DFT results

1. ErCr4Al8 (I4/mmm): r2SCAN mean spins with what they induce (Cr) 2.95 μB
2. bilayer of NiC4N2H8O4: r2SCAN+rVV10 (remark: this method failed a lab check: normal stiffness) normal stiffness 144.4 GPa/nm
3. melt-quenched amorphous Ta2O5–SiO2–TeO2 (37 mol% Ta2O5, 13.7 mol% SiO2, 49.3 mol% TeO2): r2SCAN+rVV10 (remark: a learned potential made the glass) harmonic heat capacity (100 K) 0.148 J/(g K), harmonic heat capacity (150 K) 0.212 J/(g K), harmonic heat capacity (200 K) 0.262 J/(g K), harmonic heat capacity (250 K) 0.301 J/(g K), harmonic heat capacity (300 K) 0.329 J/(g K), harmonic heat capacity (400 K) 0.368 J/(g K)
4. Pd2SnTe (#14): r2SCAN resistivity times mean free path along worst axis 36.8 ×10⁻¹⁶ Ω m²
5. La8Ga7Si9 (P-6m2): r2SCAN+rVV10 shear modulus 46 GPa, Young's modulus 117 GPa
6. Cu2InSn (#59), P21/m starting geometry: LDA density of states within about 0.2 eV of the Fermi level 0.347 states/eV per atom
7. wurtzite AlN (#186), sodium-on-aluminum substitution: r2SCAN with HSE06 band edges (remark: further charges may be stable) transition level above valence band (-1/-2) 2.27 eV, transition level below conduction band (-1/-2) 3.33 eV
8. Cs3RbPd2Te2Se2 (P1): DD-PBE0 computed band gap 1.70 eV
9. 27R-SiC (#160), phosphorus-on-carbon substitution, 3a site at (0, 0, 0.25): r2SCAN with HSE06 band edges transition level above valence band (+1/0) 2.86 eV, transition level below conduction band (+1/0) 0.06 eV [expt.: SiC (4H, P63mc): defect level below the conduction band 120 meV (for P, donor, cubic site)]
10. cubic molybdenum(100) deposited on monoclinic lutetium niobate (110): r2SCAN+rVV10 shortest distance across 2.05 Å, interface dipole 1.44 eV
11. PtCu3Zn (#12): r2SCAN mean Bader charge (Pt) -0.84 e, mean Bader charge (Cu) 0.14 e, mean Bader charge (Zn) 0.43 e
12. Ta3B2(101) surface (#127), d_slab = 8.7 Å: HSE12s computed band gap 0.00 eV
13. BiCu2O3 (#12): r2SCAN+U volume 13.3 Å³ per atom
14. hexagonal Hf3Al3C5(0001) deposited on monoclinic niobium ditelluride (20-1): r2SCAN+rVV10 work of separation 1.67 J/m², shortest distance across 2.71 Å, contact potential -1.07 eV
15. In2Rh2O7 (#227): HSE06 sizes of the largest moments within atomic spheres (Rh) 0.60 μB
16. La3IrZn3 (#12): r2SCAN electrons per atom (filled shells, Zn 3d) 9.9, band centre from the Fermi level (filled shells, Zn 3d) -7.27 eV
17. Ca5ZnO6 (#12): HSE06 electronic permittivity 3.53, refractive index 1.88, birefringence 0.005, reflectance below the gap 0.093, electronic polarisability 17.1 Å³ per formula unit
18. NaTlNpBr6 (#163): r2SCAN+U magnetisation 0.10 T
19. Ti3CrGa2C2 (#156): r2SCAN states at the Fermi level per eV per atom of its element (Ti 3d) 0.50, states at the Fermi level per eV per atom of its element (Cr 3d) 0.70, states at the Fermi level per eV per atom of its element (Ga 4s) 0.016, states at the Fermi level per eV per atom of its element (Ga 4p) 0.13, states at the Fermi level per eV per atom of its element (C 2p) 0.034
20. MnNi3Ga2(10-10) surface (#164), d_slab = 10.5 Å: PBEsol density of states within about 0.2 eV of the Fermi level 0.620 states/eV per atom, spin polarisation near the Fermi level -22.01 %, largest spin moment on one atom 3.325 μB
21. Ti3Nb2Mo3 (Immm): r2SCAN mean Bader charge (Ti) 1.06 e, mean Bader charge (Nb) 0.04 e, mean Bader charge (Mo) -1.09 e
22. TiMoCSi (#25): PET-MAD-S 1.6 (machine-learned potential) (remark: without LO-TO splitting) top optical phonon 747 cm⁻¹
23. Mg6ZnIn (#123): r2SCAN electrons per atom (filled shells, Zn 3d) 10, band centre from the Fermi level (filled shells, Zn 3d) -7.39 eV, electrons per atom (filled shells, In 5s) 1.7, band centre from the Fermi level (filled shells, In 5s) -5.62 eV, electrons per atom (filled shells, In 5p) 3.6, band centre from the Fermi level (filled shells, In 5p) -2.53 eV
24. Ba3Sc2TeO9 (P63mc): r2SCAN bulk over shear modulus 2.24, longitudinal sound speed 5.58 km/s, transverse sound speed 2.95 km/s, mean sound speed 3.30 km/s, Debye temperature 402 K, minimum lattice thermal conductivity 1.1 W/(m K)